{"formula": "monoclinic K3RbAg2Sb2", "sg": "Pm", "xc": "DFT (LDA)", "computed band gap [eV]": 1.1}